Calculated properties

Cu$_{4}$Zr$_{6}$TiSc [I4mm, tetragonal] by r²SCAN → unit cell volume 449.3 Å³, number of formula units Z 2
HgLiRbF$_{6}$ [P312, trigonal] by WC → volume of the conventional unit cell (9 atoms) 159.5 Å³, volume per atom 17.73 Å³
BaAlGaTe4 [P-42m] by LDA → conventional cell volume 456.3 Å³, number of atoms in the cell 14, volume per atom 32.59 Å³
Ga$_{4}$PdCa [Cmcm, orthorhombic] by PBEsol → unit cell volume 436.8 Å³, number of atoms in the cell 24
Al$_{5}$As$_{2}$Sb$_{3}$ [R3m, rhombohedral] by WC → unit cell volume (hexagonal axes, 30 atoms) 807.8 Å³
GeGaBiSe [P3m1] by r2SCAN+D3(BJ) → unit-cell volume (4 atoms) 112.3 Å³
Hg2GeBi4 [Pm] by r2SCAN+rVV10 → cell volume (Z = 8) 1764 Å³
TaZr$_{3}$N$_{2}$ [R-3m, rhombohedral] by r²SCAN → unit-cell volume (hexagonal axes, 18 atoms) 273.6 Å³, volume per atom 15.20 Å³
Rh$_{3}$Mg$_{2}$Si [Cmmm, orthorhombic] by PBEsol → conventional cell volume (24 atoms) 328.4 Å³
LiK$_{5}$Sb$_{2}$ [R-3m, rhombohedral] by PBEsol → unit cell volume (hexagonal axes, 24 atoms) 884.9 Å³
Pd3Ag2Sn [P2/m] by MACE-MPA-0 (machine-learned potential) → cell volume 102.0 Å³, number of atoms in the cell 6
Ni$_{12}$Mg$_{2}$Si$_{7}$ [P-6, hexagonal] by r²SCAN → volume of the conventional unit cell 253.5 Å³, number of formula units Z 1, volume per atom 12.07 Å³